Simulation summary

[BEEF-vdW] AlNi (Cmmm): computed bandgap energy = 0.00 eV; vs experimental value: AlNi (CsCl structure, Pm-3m): band gap = 0 eV (metallic, no gap)
[r2SCAN] barium lanthanum zinc sulfide BaLa2ZnS5 (I4/mcm, No. 140): u_rms of Ba along c at 298 K = 0.113 Å, rms thermal displacement of Ba atoms normal to the c axis at 298 K = 0.113 Å, u_rms of La along c at 298 K = 0.093 Å, rms thermal displacement of La atoms normal to the c axis at 298 K = 0.084 Å, u_rms of Zn along c at 298 K = 0.079 Å, rms thermal displacement of Zn atoms normal to the c axis at 298 K = 0.103 Å
[r2SCAN] Ba(OH)2 (P21/c): average electron effective mass = 0.45 m0
[r2SCAN+rVV10 with HSE06 band edges] Zn5Te4S (Imm2), interstitial H: zero-phonon line (ZPL) for hole capture at q = 0 = 1.43 eV, reorganisation energy λ for hole capture by a centre of charge 0 = 1.14 eV, mean phonon energy E_ph for capture of a hole by the 0 charge state = 111 meV, classical hole capture barrier (q = 0) = 0.02 eV
[r2SCAN] Sc4BiSb2Se (P2/m): real part of the relative permittivity at 633 nm = 8.3, ε″(633 nm) = 12
[PBEsol] BeHg3S4 (Cm), neutral Hg vacancy (site 2 of 3), 32-atom cell, from the pure elements: ΔE_f = 2.08 eV
[r2SCAN] magnesium iridium oxide MgIr2O6 (P321, No. 150): K_0 = 229 GPa
[HSE06+SOC] antimonselite (antimony selenide), conduction electrons: Seebeck coefficient S at T = 900 K and doping concentration 1e+18 cm⁻³ = -622 μV/K, Seebeck coefficient S at T = 900 K and doping concentration 1e+19 cm⁻³ = -427 μV/K, Seebeck coefficient S at T = 900 K and doping concentration 1e+20 cm⁻³ = -232 μV/K, Seebeck coefficient S at T = 900 K and doping concentration 1e+21 cm⁻³ = -73 μV/K
[r2SCAN+rVV10] PuI2Cl6 (C2/c, No. 15): magnetic moment = 0.45 μB/atom
[r2SCAN] K2Au3 (Immm): ρ(300 K) = 16.2 μΩ cm
[r2SCAN] intermetallic Fe4Pd2Pt3 (C2/m, No. 12): Fe–Fe nearest-neighbor distance = 2.57 Å, nearest-neighbour bond length d(Fe–Pt) = 2.58 Å, nearest-neighbour bond length d(Fe–Pd) = 2.59 Å
[r2SCAN+rVV10] Mo(100)–monolayer SnS interface (remark: the sheet didn't stay whole): unrelaxed separation energy per unit area = 4.55 J m-2, interfacial spacing = 1.83 Å, WF of the contact = 3.91 eV, change in E_vac after adding the 2D layer = 0.787 eV
[r2SCAN] Ti4CrTc5 (P4/mmm): electric field gradient V_zz at Cr = -1.36 ×10²¹ V/m², chromium electric field gradient (EFG) asymmetry parameter = 0.00, absolute value of the nuclear quadrupole coupling constant of chromium = 4.94 MHz, maximum chromium nuclear quadrupole resonance (NQR) frequency = 2.47 MHz
[HSE06] C8H6Cl4CuN4 (P21/c): computed bandgap energy = 3.30 eV
[r2SCAN+rVV10] strontium palladium silver antimonide SrPdAgSb2 (I-4m2, No. 119): real part of the relative permittivity at 633 nm = -2.4, ε″(633 nm) = 12
[r2SCAN] MgAl6O10 (Cm): energy separation between the two highest valence bands = 0.49 eV
[r2SCAN] zinc-blende CuCl (F-43m), (100) surface, ending in half a plane of Cu over Cl: computed surface band gap = 0.97 eV
[dielectric-dependent PBE0] GaN/a-Ge0.8B0.2O1.9 interface (remark: a learned potential made the glass): computed dielectric film band gap (E_g) = 7.329 eV
[r2SCAN+rVV10 with HSE06 band edges] Si(110) deposited on SrCu2O2(100): ΔE_v (Si relative to SrCu2O2) = 1.02 eV, ΔE_c (Si relative to SrCu2O2) = -0.958 eV
[r2SCAN] palladium aluminum selenide PdAl2Se4 (I-42m, No. 121): DOS within ~0.2 eV of E_F = 0.631 states/eV per atom
[r2SCAN+rVV10] Rb3Sc3CrSe8 (R-3m): computed bandgap energy = 0.00 eV
[r2SCAN shifted to the HSE06 gap+SOC] xenon difluoride (I4/mmm, No. 139): RI at 589 nm (polarization ⊥ c) = 1.50, index of refraction along c at a wavelength of 589 nm = 2.15
[r2SCAN] YAgS2O8 (P2_1/m, No. 11): hole effective mass along the b axis = 0.85 m0, hole effective mass along the a axis = 4.7 m0
[r2SCAN] AlB2-type yttrium diboride: magnetic moment = 0.00 μB/atom
[r2SCAN] intermetallic MgZrNi (Cmcm, No. 63): absorption cross section per unit volume of a small sphere in water from 400 to 700 nm = 17 μm²/μm³, absorption cross section per unit volume of a small sphere in water from 700 to 1350 nm = 4.6 μm²/μm³
[r2SCAN+rVV10 with HSE06 band edges] ordered Mg0.5Cd0.5Se (P-4m2, No. 115), Se-on-Cd antisite defect (SeCd): (-/2-) thermodynamic transition level above the valence band edge = 1.99 eV, (-/2-) thermodynamic transition level below the conduction band edge = 0.50 eV
[HSE06] lanthanum yttrium vanadium oxide LaYV2O8 (I-4m2, No. 119): computed bandgap energy = 4.54 eV
[r2SCAN] cuprite (cuprous oxide), H–H complex (H(i)–H(i)): (+/0) thermodynamic transition level above the valence band edge = -0.06 eV
[r2SCAN shifted to the HSE06 gap] barium indium aluminum oxide Ba3InAl2O8 (C2/m, No. 12): static refractive index n(0) = 1.91, electronic part of the relative permittivity (ε_el) = 3.67, refractive index at 589 nm = 2.07, optical birefringence (λ → ∞) = 0.266, birefringence Δn at 589 nm = 0.573, direct absorption onset at α = 1 μm⁻¹ = 2.44 eV
[rVV10] cadmium lead bromide CdPb2Br6 (R-3m, No. 166): computed E_g (direct) = 2.062 eV
[r2SCAN with HSE06 band edges] IrSbTe (P213), interstitial H, in the growth that favours it most: formation energy with the Fermi level at midgap = 1.15 eV
[r2SCAN] intermetallic Ni3Ga2Al (P4/mmm, No. 123): enthalpy of formation = -0.47 eV atom⁻¹